Computed values

IrRhSe₃ in R3̄ / DFT-HSE06 / calculated E_gap: 0.68 eV
AlNi₃O₆ in P3̄m1 / r2SCAN+U / electronic density of states at the Fermi level N(EF): 0.19 per eV per atom
LuMoO₄ in P1̄ / DFT-r2SCAN / calculated minimum direct band gap: 1.08 eV
SbSr₃ in Pnma / r2SCAN+rVV10 / calculated E_gap: 0.00 eV
AlCrO₆W in P3̄1c / r2SCAN+U / average volume of aluminum atoms by Bader partitioning: 3.1 Å^3 / average volume of chromium atoms by Bader partitioning: 8.0 Å^3 / average volume of tungsten atoms by Bader partitioning: 8.4 Å^3 / average volume of oxygen atoms by Bader partitioning: 11.7 Å^3
TaNi2 in Cmmm, on the lattice of TaRh2 / HSE12 / density of states within about 0.2 eV of the Fermi energy: 0.646 states/eV per atom
CrMn₃ in P4̄m2 / DFT-r2SCAN / interband ε2 at 3 eV: 17 / interband ε2 at 5 eV: 8.6
Se₃SnTeZn₃ in P3m1 / r2SCAN+rVV10 / E_form: -0.56 eV atom⁻¹
Ti₂AlN(0001) on SiO₂(001) [P4₁2₁2] / r2SCAN+rVV10 / smallest cross-interface atomic separation: 2.02 Å
AsSeS in P21 / HSE06+SOC / electrical conductivity per relaxation time σ/τ of the undoped material in its most conductive direction at 900 K: 0.00013 ×10¹⁸ per Ω m s / electrical conductivity divided by relaxation time (undoped, second-best conducting axis, 900 K): 5.2e-05 ×10¹⁸ per Ω m s / lowest principal conductivity over scattering time at 900 K without doping: 3.8e-05 ×10¹⁸ per Ω m s
Sr3Se2Te in P-3m1 / N12 / compression modulus: 39 GPa
CuSn4 in I4/mmm / DFT-r2SCAN / PDOS(EF) of copper 3d orbitals per eV per atom of Cu: 0.15 / PDOS(EF) of tin 5s orbitals per eV per atom of Sn: 0.10 / PDOS(EF) of tin 5p orbitals per eV per atom of Sn: 0.44
BaMnN₃ in Cmcm / DFT-PBEsol (remark: doubtful: the average over energy may be far from the value at the Fermi level itself, and can even change the other way) / density of states within about 0.2 eV of the Fermi energy: 0.454 states/eV per atom
PdTe₅ in P2/m / HISS / calculated E_gap: 0.00 eV
BiTeTh in P4/nmm / r2SCAN+rVV10 / unscreened free-carrier plasma energy ħω_p: 4.36 eV / smallest principal value of unscreened ħω_p: 1.29 eV / ħω of the lowest plasmon: 15.70 eV / solar absorptance of an opaque sample: 52 % / visible light transmittance of a 10 nm film: 38 % / hyperbolic bandwidth: 0.85 eV
Cu₆IrSc in Fm3̄m / r2SCAN+SOC / E_form: -0.03 eV atom⁻¹
AlCs₁₀O₅ in Pnnm / r2SCAN+rVV10 / n(Cs 5p) per atom summed over filled states: 5.9 / barycentre of the filled part of the Cs 5p band referenced to the Fermi energy: -10.22 eV / n(Al 3p) per atom summed over filled states: 0.7 / barycentre of the filled part of the Al 3p band referenced to the Fermi energy: -3.96 eV / n(O 2p) per atom summed over filled states: 5.4 / barycentre of the filled part of the O 2p band referenced to the Fermi energy: -2.56 eV
Ca3Au8Bi in P3m1 / DFT-r2SCAN / average volume of calcium atoms by Bader partitioning: 14.0 Å^3 / average volume of gold atoms by Bader partitioning: 23.2 Å^3 / average volume of bismuth atoms by Bader partitioning: 28.1 Å^3
TbScO3 in Pnma / DFT-r2SCAN / root-mean-square displacement of oxygen atoms along a at 298 K: 0.076 Å / square root of the b-axis mean-square displacement of O at 298 K: 0.088 Å / rms displacement of O along c at 298 K: 0.079 Å
N₇Si₄SrYb in P6₃mc / DFT-r2SCAN / mean net atomic charge of Sr from Bader analysis: 1.57 e / mean net atomic charge of Yb from Bader analysis: 2.07 e / mean net atomic charge of Si from Bader analysis: 3.15 e / mean net atomic charge of N from Bader analysis: -2.32 e
Tc₂TiW in Fm3̄m / DFT-r2SCAN / intermediate-to-maximum principal plasma frequency ratio: 1 / planar-surface αs: 39 % / luminous transmittance in daylight (200 nm film): 0.00 % / LSPR quality factor −ε′/ε″ (λ = 555 nm): 0.00 / R at 555 nm: 59 % / reflectance difference between polarizations at 555 nm: 0 points
CaGe₂Ni₃ in P6₃/mmc / DFT-r2SCAN / real part of the relative permittivity at 633 nm: -3.2 / ε2 at 633 nm: 12
Al₂Au₄Sr₃(010) surface in C2/m, 9.1 Å slab / DFT-r2SCAN / WF: 3.22 eV
high-temperature clinoenstatite (magnesium metasilicate), Mg self-interstitial / r2SCAN with HSE06 band edges (remark: further charges may be stable) / charge-state transition level (+2/0) referenced to the VBM: 6.30 eV / charge-state transition level (+2/0) under the CBM: 0.28 eV
CaCuY₂ in P4/mmm, Li replacing Cu, on 1 of 8 sublattice sites / DFT-PBEsol / substitution energy E_sub: 0.71 eV
Ba2AlSe4 in P21/c / r2SCAN+rVV10 / compression modulus: 36 GPa
apatite-type Ba₅ClO₁₅Os₃, at a temperature of 300 K / DFT-r2SCAN / κL along a: 0.81 W/(m K) / lattice contribution to the b-axis thermal conductivity: 0.81 W/(m K) / c-axis phonon thermal conductivity kph: 1.0 W/(m K)
Li₈NpO₆ in R3̄ / DFT-r2SCAN / closest Li–O contact distance: 1.88 Å / closest Np–O contact distance: 2.25 Å
La₅Mg₂ in C2/m / DFT-r2SCAN / ρλ along the worst axis: 56.8 ×10⁻¹⁶ Ω m²
FeK₄O₄ in P1̄ / r2SCAN+U shifted to the HSE06 gap / calculated optical absorption onset relative to Eg: 0.03 eV / absorption threshold for vertical transitions at α = 10 μm⁻¹: 2.76 eV / direct optical absorption coefficient α at λ = 589 nm: 0.00 per μm / ideal solar cell efficiency for a 0.5 μm thick absorber with direct absorption only: 7.7 %
BaIn₂MgRu in P4/mmm / DFT-r2SCAN / absolute value of eQV_zz/h at the magnesium nucleus: 18.2 MHz / highest-frequency Mg NQR line: 5.46 MHz / electric field gradient Vzz at Ru: 0.44 ×10²¹ V/m² / EFG asymmetry parameter η at the Ru site: 0.00 / absolute value of eQV_zz/h at the ruthenium nucleus: 4.85 MHz / highest-frequency Ru NQR line: 1.45 MHz
Br₇Ge₂Na₂Rb in Imm2 / r2SCAN+rVV10 / energy above the convex hull: 24 meV per atom / cohesive energy: 3.01 eV atom⁻¹ / calculated density: 3.84 g/cc